Simulation summary

amorphous La2O3-HfO2-SiO2-Al2O3 (molar ratio 30.6:36.7:27.2:5.4) | DFT (r2SCAN) (remark: a learned potential made the glass) | total dielectric constant (electronic + ionic) 16.685
amorphous Te42Sb35Se23 | DFT (r2SCAN) (remark: a learned potential made the glass) | total dielectric constant (electronic + ionic) 41.465
amorphous Se72Te20In8 | r2SCAN+rVV10 (remark: a learned potential made the glass) | static dielectric constant (electronic + ionic) 18.4
amorphous HfO2-ZrO2-Ta2O5 (molar ratio 47.3:42.9:9.9) | DFT (r2SCAN) (remark: a learned potential made the glass) | total dielectric constant (electronic + ionic) 20.015
amorphous HfO2-SiO2-Al2O3 (molar ratio 45.2:41.8:13) | DFT (r2SCAN) (remark: a learned potential made the glass) | total dielectric constant (electronic + ionic) 9.967
amorphous Zr39Te61 oxide | DFT (r2SCAN) (remark: a learned potential made the glass) | total dielectric constant (electronic + ionic) 17.557
amorphous Ge28Te56Se16 | DFT (r2SCAN) (remark: a learned potential made the glass) | total dielectric constant (electronic + ionic) 18.237
amorphous La2O3-Ga2O3-TiO2-TeO2 (molar ratio 39.7:7.4:7.4:45.6) | DFT (r2SCAN) (remark: a learned potential made the glass) | total dielectric constant (electronic + ionic) 19.305
amorphous In2O3-ZnO-Ga2O3 (40.6 mol% In2O3 and 9.8 mol% Ga2O3, balance ZnO) | DFT (r2SCAN) (remark: a learned potential made the glass) | total dielectric constant (electronic + ionic) 16.235
amorphous In50Zn30Si13Al7 oxide | DFT (r2SCAN) (remark: a learned potential made the glass) | total dielectric constant (electronic + ionic) 13.525
amorphous Se55S40Ge5 | DFT (r2SCAN) (remark: a learned potential made the glass) | total dielectric constant (electronic + ionic) 6.06
amorphous Hf0.66Y0.34O1.11N0.48 | DFT (r2SCAN) (remark: a learned potential made the glass) | total dielectric constant (electronic + ionic) 21.202